Computed values

Compound	Symmetry	Case	Functional	Remark	Electron band mass [m0]
Al5P2AsSb2	Cm	-	DFT (PBEsol)	doubtful: it relaxed to a cell whose proportions differ from the given one's by over 8%	0.31
vacancy-ordered double perovskite Cs2TeBr6	Fm-3m	-0.75% uniaxial strain along [001]	r2SCAN meta-GGA	-	0.45
K2ReCl4F2	I4/mmm	-	r2SCAN+rVV10	-	13.00
AlBr3	C2/m	-	r2SCAN+rVV10	-	0.93
rorisite (CaClF)	No. 129	-	r2SCAN meta-GGA	-	0.67
Mg3Sb2O8	No. 64	-	r2SCAN meta-GGA	-	0.35
Cu2P8Se3I2	Pbcm	-	r2SCAN+rVV10	-	0.86
CdHCl3	P21/m	-	r2SCAN+rVV10	-	0.44
C10H8Cl2CoN2	No. 2	-	r2SCAN+rVV10	-	17.00
FrAcPo2	No. 166	-	r2SCAN+rVV10	-	0.47
LiZn2GaO4	I-42m	-	r2SCAN meta-GGA	-	0.30
NdZnSbO	No. 129	-	r2SCAN meta-GGA	-	0.20